DFT results

Crystal; Space group; Method; Result
cubic At2Ra; Fm-3m, No. 225; r²SCAN; unit cell volume (12 atoms) 663.4 Å³
cubic Mo6AlGe (molybdenum aluminum germanide); Pm-3, No. 200; GGA-PBE; "unit cell volume (Z = 1) 122.1 Å³; volume per atom 15.26 Å³"
rhombohedral Al5AsN3P; R3m, No. 160; PET-MAD-S 1.6 (machine-learned potential); volume of the unit cell (hexagonal axes, 30 atoms) 422.8 Å³
TiV6Mo5; P3m1; r²SCAN; unit cell volume (12 atoms) 174.4 Å³
IrCu; P-6m2; GGA-PBEsol; cell volume (2 atoms) 26.03 Å³
perovskite caesium cadmium fluoride; -; MACE-MPA-0 (machine-learned potential); unit cell volume (Z = 1) 95.55 Å³
rhombohedral ordered InSe0.875S0.125; R3m, No. 160; r²SCAN+D3(BJ); "volume of the unit cell (hexagonal axes) 1408 Å³; number of atoms in the cell 48; volume per atom 29.33 Å³"
Zr2SiN4; R3m; SevenNet-0 (machine-learned potential); unit cell volume (hexagonal axes, Z = 6) 508.7 Å³
trigonal InGaSe2 (indium gallium selenide); P-3m1, No. 164; DFT-LDA; "volume of the conventional unit cell 205.7 Å³; number of formula units Z 2; volume per atom 25.72 Å³"
MnP-type IrSi; Pnma; SevenNet-l3i5 (machine-learned potential); cell volume (Z = 4) 114.5 Å³
rhombohedral Al2AsGa4N3P2; R3, No. 146; MACE-MPA-0 (machine-learned potential); "volume of the unit cell (hexagonal axes) 568.1 Å³; number of formula units Z 3; volume per atom 15.78 Å³"
rhombohedral CN3Nb3Ti; R3m, No. 160; SevenNet-0 (machine-learned potential); "conventional cell volume (hexagonal axes) 260.8 Å³; number of formula units Z 3; volume per atom 10.87 Å³"